With r2SCAN, we obtain for chalcopyrite AsGa2P a conventional cell volume (16 atoms) of 343.1 Å³.

With r2SCAN, we obtain for GeN2Sr3 in P4/mbm, #127 a conventional cell volume (36 atoms) of 786.6 Å³.

With PW91, we obtain for MnNa2O4Zn in P-6m2, #187 a conventional cell volume (8 atoms) of 104.1 Å³ and a volume per atom of 13.01 Å³.

Calculations on rock-salt MgSe in Fm-3m with B3LYP yield a conventional cell volume of 168.7 Å³ and a number of formula units Z of 4.

With r2SCAN, we obtain for AlMn3V2 in P4/mmm, #123 a conventional cell volume of 82.86 Å³, a number of formula units Z of 1 and a volume per atom of 13.81 Å³.

With r2SCAN+SOC, we obtain for InN7Sc6 in I4/mmm, #139 a conventional cell volume (28 atoms) of 323.9 Å³.

Calculations on Cl6Fr2Ni in Fm-3m, #225 with PET-MAD-S 1.6 (machine-learned potential) yield a conventional cell volume of 1076 Å³ and a number of formula units Z of 4.

With SevenNet-l3i5 (machine-learned potential), we obtain for HfO10Zr4 in R-3m, #166 a conventional cell volume (hexagonal axes) of 507.7 Å³ and a number of formula units Z of 3.

With PBE+U, we obtain for NaBiTi2O6 (NBT) in P4mm, #99 a conventional cell volume of 135.1 Å³ and a number of formula units Z of 1.

Calculations on SrNi5Sn3 in Cmcm with r2SCAN yield a conventional cell volume of 643.3 Å³ and a number of atoms in the cell of 36.

With r2SCAN+rVV10, we obtain for CsBaInThTe5 in Cmc21 a conventional cell volume of 1434 Å³, a number of formula units Z of 4 and a volume per atom of 39.84 Å³.

With MACE-MPA-0 (machine-learned potential), we obtain for ThPbI2Br4 in Cc a conventional cell volume of 1369 Å³ and a number of formula units Z of 4.

With HSEsol, we obtain for Ca4GeMn4Sn3 in I4mm, #107 (remark: not the ground state; doubtful) a conventional cell volume (24 atoms) of 593.9 Å³.

With LAK, we obtain for BiCs6Sb in P4/mmm, #123 a conventional cell volume (Z = 1) of 416.7 Å³ and a volume per atom of 52.08 Å³.

Calculations on orthorhombic NiGe in Pnma with PBEsol yield a conventional cell volume of 105.0 Å³ and a number of formula units Z of 4.

Calculations on GeHfNbTi in P4mm, #99 with HSE06 yield a conventional cell volume (4 atoms) of 70.87 Å³ and a volume per atom of 17.72 Å³.

With r2SCAN, we obtain for CrInS3 in R3c, #161 a conventional cell volume (hexagonal axes) of 584.7 Å³, a number of atoms in the cell of 30 and a volume per atom of 19.49 Å³.

Calculations on BaC2 (barium acetylide) in C2/c, #15 with HSE06 yield a conventional cell volume of 280.4 Å³ and a number of formula units Z of 4.

With LAK, we obtain for FLi2O2Sc in P-3m1, #164 a conventional cell volume of 58.49 Å³, a number of formula units Z of 1 and a volume per atom of 9.749 Å³.

With PBEsol+D3(BJ), we obtain for calcite-type zinc carbonate a conventional cell volume (hexagonal axes) of 276.2 Å³, a number of atoms in the cell of 30 and a volume per atom of 9.205 Å³.

Calculations on AgBaO4P in P-42c, #112 with r2SCAN yield a conventional cell volume (14 atoms) of 274.8 Å³.

Calculations on NaSn2 in I4/mmm, #139 with PBE yield a conventional cell volume of 172.0 Å³, a number of formula units Z of 2 and a volume per atom of 28.67 Å³.

With PBEsol, we obtain for K6O7Si2 in P2_1/c, #14 a conventional cell volume (Z = 2) of 505.6 Å³.

With HSE06, we obtain for AgAlBa2O4 in P4/mmm, #123 a conventional cell volume (8 atoms) of 125.4 Å³.

With PBEsol, we obtain for Au4SiO4 in P42/n a conventional cell volume (18 atoms) of 265.9 Å³.

Calculations on GaIn2P3 in I-4m2, #119 with r2SCAN+rVV10 yield a conventional cell volume of 283.1 Å³ and a number of formula units Z of 2.

With r2SCAN+rVV10, we obtain for Bi4Hg3Li2Pb in P4/mmm, #123 a conventional cell volume of 264.6 Å³, a number of formula units Z of 1 and a volume per atom of 26.46 Å³.

Calculations on hcp Ag in P63/mmc with r2SCAN yield a conventional cell volume (2 atoms) of 34.73 Å³.

With HSE06, we obtain for TlAlPo2 in I4/mcm a conventional cell volume of 539.4 Å³ and a number of atoms in the cell of 16.

Calculations on LaAgIn5 in P4/mmm with PBEsol yield a conventional cell volume of 174.6 Å³ and a number of formula units Z of 1.

With PBE, we obtain for Hf2PdTa5 in P4/mmm, #123 a conventional cell volume of 149.5 Å³ and a number of atoms in the cell of 8.

With HISS, we obtain for Cd3Te5Zn2 in Cm, #8 a conventional cell volume of 642.2 Å³, a number of formula units Z of 2 and a volume per atom of 32.11 Å³.